{"compound": "monoclinic IrAgLiF6", "space_group": "C2/c, #15", "method": "r²SCAN", "opposite-spin valence band edge below the VBM [eV]": 0.19, "energy separation between the spin-up and spin-down conduction band minima [eV]": 2.46}
{"compound": "monoclinic NaPuO5As", "space_group": "C2/c, #15", "method": "r2SCAN+U", "opposite-spin valence band edge below the VBM [eV]": 1.36, "energy separation between the spin-up and spin-down conduction band minima [eV]": 1.45}
{"compound": "monoclinic VSnCa2O6", "space_group": "P21/c, #14", "method": "r2SCAN+U", "opposite-spin valence band edge below the VBM [eV]": 1.62, "energy separation between the spin-up and spin-down conduction band minima [eV]": 0.69}
{"compound": "monoclinic Bi2CeRb3S6", "space_group": "C2/m, #12", "method": "r2SCAN+rVV10", "opposite-spin valence band edge below the VBM [eV]": 1.66, "energy separation between the spin-up and spin-down conduction band minima [eV]": 0.01}
{"compound": "PuNBr", "space_group": "P4/nmm", "method": "r2SCAN+rVV10", "opposite-spin valence band edge below the VBM [eV]": 1.33, "energy separation between the spin-up and spin-down conduction band minima [eV]": 1.21}
{"compound": "triclinic MgCuBa2Sb2F14", "space_group": "P-1, #2", "method": "r2SCAN+U", "opposite-spin valence band edge below the VBM [eV]": 0.02, "energy separation between the spin-up and spin-down conduction band minima [eV]": 2.60}
{"compound": "trigonal NpTlLiI6", "space_group": "P-31c, #163", "method": "r2SCAN+U", "opposite-spin valence band edge below the VBM [eV]": 0.08, "energy separation between the spin-up and spin-down conduction band minima [eV]": 1.04}
{"compound": "monoclinic CrBiRbCl6", "space_group": "C2, #5", "method": "r2SCAN+U+rVV10", "opposite-spin valence band edge below the VBM [eV]": 1.90, "energy separation between the spin-up and spin-down conduction band minima [eV]": 0.95}